Al4CaCu [Cmcm] by r2SCAN -> energy above the convex hull 24 meV atom⁻¹, cohesive energy per atom 3.67 eV atom⁻¹, DOS(EF) 0.24 per eV per atom, band-structure Sommerfeld coefficient γ_band 3.48 mJ/(mol K²), calculated density 3.28 g/cm³
H3OV [Aem2] by PBEsol+DMFT -> Sommerfeld coefficient γ 56.95 mJ/(mol K²)
Ni4SiY [Cmmm] by r2SCAN -> CV at 50 K 28.2 J/(mol K), CV at 100 K 79.8 J/(mol K), CV at 200 K 123.6 J/(mol K), CV at 298 K 136.8 J/(mol K), CV at 600 K 146.4 J/(mol K), CV at 1000 K 148.2 J/(mol K)
zinc-blende CdS [F-43m] by r2SCAN -> vibrational entropy S_vib at T = 50 K 12.8 J/(mol K), vibrational entropy S_vib at T = 100 K 29.2 J/(mol K), vibrational entropy S_vib at T = 200 K 55.0 J/(mol K), vibrational entropy S_vib at T = 298 K 72.8 J/(mol K), vibrational entropy S_vib at T = 600 K 106.2 J/(mol K), vibrational entropy S_vib at T = 1000 K 131.4 J/(mol K); vs measured: CdS (P63mc): standard entropy = 17 cal/(mol K) (298.16 K)